With PBEsol+DMFT, we obtain for TiTaW₂ in F4̄3m an electronic heat capacity coefficient γ of 11.168 mJ/(mol K²).
Calculations on MoCoRhGa in P4/nmm (1 + 1 superlattice) with PBEsol+DMFT yield an electronic heat capacity coefficient γ of 17.004 mJ/(mol K²).
Calculations on the (100) surface of SrNiGeN in P4/nmm (3.8 Å film) with PBEsol+DMFT yield an electronic heat capacity coefficient γ of 2.932 mJ/(mol K²).
Calculations on TiW2Al6 in C222 with PBEsol+DMFT yield an electronic heat capacity coefficient γ of 19.017 mJ/(mol K²).
Calculations on rocksalt VC in Fm3̄m (+2.25% shear, axes [110] and [001]) with PBEsol+DMFT yield an electronic heat capacity coefficient γ of 3.014 mJ/(mol K²). In experiments on unstrained VC (Fm-3m), the Sommerfeld coefficient is 3.14 mJ/(mol K²) (nearly stoichiometric, composition closest to 1:1).
With PBEsol+DMFT, we obtain for Zr₃TiC₂Sn₂ in P3m1 an electronic heat capacity coefficient γ of 10.640 mJ/(mol K²).
Calculations on ThCr2Si2-type LaNi₂As₂ (+0.75% isotropic strain within the (001) plane) with PBEsol+DMFT yield an electronic heat capacity coefficient γ of 5.400 mJ/(mol K²).
Calculations on MoRu₅ in P6̄2m with PBEsol+DMFT yield an electronic heat capacity coefficient γ of 13.044 mJ/(mol K²).
Calculations on TaNb₂WO₈ in Imm2 with PBEsol+DMFT yield an electronic heat capacity coefficient γ of 17.62 mJ/(mol K²).
With PBEsol+DMFT, we obtain for TaMoCo3Cu in R3m an electronic heat capacity coefficient γ of 41.592 mJ/(mol K²).
Calculations on the (101) surface plane of delta′-Ti₂N (3.7 Å thick) with PBEsol+DMFT yield an electronic heat capacity coefficient γ of 20.607 mJ/(mol K²).
Calculations on Ti3N in P6322 with PBEsol+DMFT yield an electronic heat capacity coefficient γ of 4.156 mJ/(mol K²).